Calculated properties

[B3LYP] cubic perovskite lithium metatantalate: compression modulus = 208 GPa [expt.: LiTaO3 (trigonal, R3c): bulk modulus = 126.36 GPa (298 K, Hill average of measured adiabatic single-crystal elastic constants)]
[r2SCAN] AgZn2BO4 [I-42m, #121]: absolute value of eQV_zz/h at the oxygen nucleus = 3.54 MHz, highest NQR transition frequency for O = 0.954 MHz
[r2SCAN] HfZrP [Pnma, #62]: modulus of rigidity (G) = 76.0 GPa, Young's modulus of elasticity = 192 GPa, Poisson's ratio ν = 0.26, ρ = 9.03 g cm⁻³, bulk modulus (K) = 131 GPa, universal anisotropy factor AU = 1.1
[r2SCAN+rVV10] P-4m2 Si3Ge(112) [diamond structure (110)] on Cmcm Sr2Ta2O7(010): work of separation per unit area = 1.03 J/m^2, shortest nearest-neighbor distance across the interface = 1.76 Å, dipole potential step across the interface = 1.67 eV
[r2SCAN with HSE06 band edges] hexagonal perovskite barium nickel trioxide, Ni_i: zero-phonon line for electron capture in charge state +2 = 1.77 eV, dFC (electron capture, initial charge state +2) = 0.94 eV, PL peak position for radiative electron capture by the +2 charge state = 0.82 eV, FWHM at room temperature of the luminescence from electron capture by a centre of charge +2 = 0.53 eV
[r2SCAN] Y8PtSe4S3 [R-3m]: ΔEf = -2.05 eV atom⁻¹
[r2SCAN] amorphous Al0.4286O0.4286N0.1429, O_N, avg. over sites (remark: the same calculation in HSE06 failed its lab check in oxides; a learned potential made the glass): (0/+1) thermodynamic transition level above the valence band edge = 3.66 eV, (−1/0) thermodynamic transition level above the valence band edge = 3.33 eV, (−1/+1) thermodynamic transition level above the valence band edge = 3.50 eV
[a calculation of effective masses (r2SCAN on HSE06's structure, without spin-orbit coupling)] lutetium stannate [P41212, #92]: electron DOS mass = 0.40 m0, density of states effective mass of holes mdh = 10.57 m0, direction-averaged hole mass = 11.02 m0, minimum interband spacing to the next-higher band over near-edge electron states = 1.25 eV, m*e along the lightest axis = 0.36 m0, maximum directional electron effective mass = 0.43 m0
[r2SCAN] LaHfNi2 [P4/mmm]: spectral width of the hyperbolic regime = 0.00 eV, average interband dielectric loss factor ε″ over the 800–2500 nm band = 30
[r2SCAN] Ho3Os4Ge13 [Pm-3n, #223]: number of 4p electrons per germanium atom in filled states = 2.6, EF-referenced center of mass of the occupied Ge 4p partial DOS = -3.54 eV
[r2SCAN+rVV10] BaInAsO [Pmc21, #26]: E above hull = 83 meV per atom, cohesive energy = 4.23 eV atom⁻¹, ρ = 5.13 g cm⁻³
[r2SCAN+U] ScCrV2O6 [P1]: root-mean-square displacement of scandium atoms along a at 298 K = 0.064 Å, √⟨u_b²⟩ of Sc at 298 K = 0.063 Å, u_rms,∥c(Sc, 298 K) = 0.065 Å, root-mean-square displacement of chromium atoms along a at 298 K = 0.057 Å, √⟨u_b²⟩ of Cr at 298 K = 0.057 Å, u_rms,∥c(Cr, 298 K) = 0.057 Å
[r2SCAN] K2LiInMo3O12 [P21, #4]: elastic stiffness constant C11 = 84.6 GPa, elastic stiffness constant C12 = 25.4 GPa, elastic stiffness constant C13 = 22.9 GPa, elastic stiffness constant C22 = 52.4 GPa, elastic stiffness constant C23 = 31.1 GPa, elastic stiffness constant C33 = 73.2 GPa
[HSE06] m-zirconium(IV) oxide, Ge_Zr: total magnetic moment in charge state +1 = 1 μ_B, total magnetic moment in charge state 0 = 0 μ_B, total magnetic moment in charge state -2 = 0 μ_B
[r2SCAN+rVV10] Li2ThTe3 [C2/m, #12]: hole mass 15° off the ab-plane normal = 0.50 m0, valence-band hole effective mass at an angle of 15° to a = 1.3 m0, hole eff. mass (b direction) = 1.4 m0
[PET-OMAD-S (machine-learned potential)] Ge10SiC [Cm, #8]: GH = 44.15 GPa, E_VRH = 110.7 GPa, ν (Hill average) = 0.253, Vickers hardness (empirical model) = 6.666 GPa, isotropic aggregate VP = 5.072 km s⁻¹, aggregate shear-wave velocity VS = 2.915 km s⁻¹
[r2SCANh] BaCaMnO4 [I4mm, #107], uniaxially strained by +1.5% along [001], zero transverse strain: largest local spin magnetic moment μ_spin = 2.649 μ_B
[r2SCAN] mullite-type Al8O5(BO4)(BO3)3, (100) slab, O (out of 3 O) termination above O (out of AlO5), half a plane of Al, O, AlO4 (out of AlO5), 2 O (out of 3 O) and B, from the bulk band edges: valence band maximum below the vacuum level = 8.83 eV
[r2SCAN with HSE06 band edges] 4H-aluminium nitride, V_N, 2a position with (x, y, z) = (0, 0, 0.31): (+2/+3) thermodynamic transition level above the valence band edge = 0.77 eV, (+2/+3) thermodynamic transition level below the conduction band edge = 4.54 eV, (+1/+2) thermodynamic transition level above the valence band edge = 1.09 eV, (+1/+2) thermodynamic transition level below the conduction band edge = 4.22 eV, (0/+1) thermodynamic transition level above the valence band edge = 4.14 eV, (0/+1) thermodynamic transition level below the conduction band edge = 1.17 eV
[r2SCAN + SOC] Cd2As3I [C2/c, #15], n-type conduction: peak relaxation-time-normalized power factor at room temperature with S at least 100 μV K⁻¹ in absolute value = 5.2 ×10¹⁰ W/(m K² s), peak relaxation-time-normalized power factor at 600 K with S at least 100 μV K⁻¹ in absolute value = 20 ×10¹⁰ W/(m K² s)
[r2SCAN+rVV10] Ba3Au2P4 [C2/m, #12]: color coordinate L* = 67, CIELAB a* = -2, b* coordinate in CIELAB colour space = 3, C* = 4
[mBEEF] AgCuAl2Te4 [I-4, #82]: ΔEf = -0.46 eV atom⁻¹
[RPA+ on r2SCAN's orbitals] bixbyite yttrium sesquioxide, vacancy-assisted diffusion of substitutional Si on Y sites, doubly negative (remark: this method missed its lab check): migration energy Em for 3D transport = 2.84 eV
[r2SCAN] SrIrPdGe2 [P4/nmm, #129]: real dielectric function ε1(633 nm) = -11, dielectric loss factor ε″ at 633 nm wavelength = 10